Calculated properties

compound	space group	system	functional	remark	result
Cu2SiSe3	Imm2	-	HSE06	-	computed band gap 0.52 eV
Mg$_{2}$Rh$_{2}$Zn	P4/mbm, no. 127	-	r²SCAN	-	single-crystal elastic constant C11 179 GPa; single-crystal elastic constant C12 114 GPa; single-crystal elastic constant C13 83.1 GPa; single-crystal elastic constant C33 113 GPa; single-crystal elastic constant C44 51.7 GPa; single-crystal elastic constant C66 63.6 GPa
WSSe/MoTeS heterobilayer	-	-	HSE06 with r2SCAN's spin-orbit shift	-	computed band gap E$_{g}$ of MoTeS 1.490 eV; computed band gap E$_{g}$ of WSSe 1.904 eV
AgCuAl$_{2}$O$_{4}$	P$\bar{6}$m2, no. 187	300 K	r²SCAN	-	phonon thermal conductivity 40 W/mK; monoisotopic lattice thermal conductivity 41 W/mK; κ$_{ph}$ with boundary scattering for 100 nm grains 25 W/mK; lattice contribution to the thermal diffusivity 14 mm²/s; constant-volume heat capacity 2.85 MJ/(m³ K); heat-capacity-weighted anharmonic linewidth-to-frequency ratio in percent 1.1
amorphous Co$_{0.66}$B$_{0.23}$P$_{0.11}$	-	-	r²SCAN	a learned potential made the glass	harmonic vibrational heat capacity per unit mass at 500 K 0.518 J/(g K); harmonic vibrational heat capacity per unit mass at 600 K 0.529 J/(g K)
WSi2 on Si(111)	-	-	r²SCAN	-	interface energy per unit area 1.73 J m-2
Li$_{2}$LaFe$_{4}$As$_{4}$(001) surface	I4/mmm, no. 139	-	r²SCAN	-	surface energy σ 0.37 J m-2
SrTiNiAs$_{2}$	I$\bar{4}$m2, no. 119	-	optB86b-vdW	-	formation energy from the elements -0.91 eV atom⁻¹
CuGe$_{12}$Si$_{16}$As$_{3}$	P1, no. 1	-	evGW0 from r2SCAN	-	lowest direct quasiparticle bandgap at the evGW₀ level 0.80 eV
NbNi15Sn4	P4/mmm	-	r²SCAN	-	real permittivity ε′ at 633 nm -10; dielectric loss factor ε″ at 633 nm wavelength 23
ordered Hf$_{0.75}$Ti$_{0.25}$O$_{2}$	P$\bar{1}$, no. 2	chromium incorporated on the hafnium sublattice, 2i site at (0.22, 0.79, 0.77)	HSE06	-	ZPL position for electron capture by a center of charge 0 2.97 eV; d$_{FC}$ (electron capture, initial charge state 0) 1.21 eV; avg. phonon energy (e⁻ capture at q = 0) 79 meV; Huang–Rhys factor (lower bound) for electron capture in the 0 charge state 15.2; classical electron capture barrier for charge state 0 0.65 eV; luminescence band maximum for radiative capture of an electron by the defect with charge 0 1.77 eV
BaMgIrO$_{6}$	P312, no. 149	-	r²SCAN	-	m$_{h}$ (∥ ab) 3.2 m₀; hole effective mass along the c axis 4.5 m₀
K2Pu2VS6	C2/m	-	r2SCAN+rVV10	-	EFG V$_{zz}$ (K) -2.00 ×10²¹ V/m²; EFG asymmetry parameter η at the K site 0.13; magnitude of the K quadrupole coupling constant 2.92 MHz; highest ν$_{NQR}$(K) 1.47 MHz; EFG V$_{zz}$ (V) 1.93 ×10²¹ V/m²; EFG asymmetry parameter η at the V site 0.68
Cd$_{3}$Be$_{5}$Te$_{8}$	R3m, no. 160	-	BEEF-vdW	doubtful: it includes the strain energy of another functional's geometry	formation energy from the elements -0.28 eV atom⁻¹
rhombohedral Cr$_{2}$Se$_{3}$	-	-	r²SCAN	-	real permittivity ε′ at 633 nm 10; dielectric loss factor ε″ at 633 nm wavelength 7.7
CaIr$_{2}$P$_{2}$(10$\bar{1}$1) surface	P3$_{2}$21, no. 154	half a layer of Ir termination above P, from the bulk band edges	r²SCAN	-	surface electron affinity (EA) 4.16 eV